Calculated properties

[r2SCAN+rVV10] 1L ZrSe3 supported on Sb (0001): unrelaxed W_sep = 0.338 J/m2, interlayer distance = 3.14 Å, contact work function = 4.42 eV, change in vacuum level upon adsorption of the 2D material = 0.656 eV
[r2SCAN+rVV10] monolayer MoSe2 on Cu3Au(111): unrelaxed W_sep = 0.689 J/m2, interlayer distance = 2.70 Å, contact work function = 5.19 eV, change in vacuum level upon adsorption of the 2D material = -0.773 eV
[r2SCAN+rVV10] 1L MoSSe (S side down) supported on TaN (100): unrelaxed W_sep = 1.71 J/m2, interlayer distance = 2.60 Å, contact work function = 3.14 eV, change in vacuum level upon adsorption of the 2D material = 0.967 eV
[r2SCAN+rVV10] monolayer BiOI on TiS2: unrelaxed W_sep = 0.231 J/m2, interlayer distance = 3.463 Å, contact work function = 5.974 eV, change in vacuum level upon adsorption of the 2D material = -0.187 eV
[r2SCAN+rVV10] 1L SnS supported on NbC (100): unrelaxed W_sep = 0.767 J/m2, interlayer distance = 2.906 Å, contact work function = 3.722 eV, change in vacuum level upon adsorption of the 2D material = 0.003 eV
[r2SCAN+rVV10] 1L SnS2 supported on Mo (110) (remark: the sheet didn't stay whole): unrelaxed W_sep = 7.712 J/m2, interlayer distance = 1.686 Å, contact work function = 4.574 eV, change in vacuum level upon adsorption of the 2D material = 1.341 eV
[r2SCAN+rVV10] 1L MoS2 supported on Ru (10-11): unrelaxed W_sep = 1.873 J/m2, interlayer distance = 1.993 Å, contact work function = 5.055 eV, change in vacuum level upon adsorption of the 2D material = -0.040 eV
[r2SCAN+rVV10] 1L PdSe2 supported on Ag (110) (remark: the sheet didn't stay whole): unrelaxed W_sep = 1.123 J/m2, interlayer distance = 1.983 Å, contact work function = 4.143 eV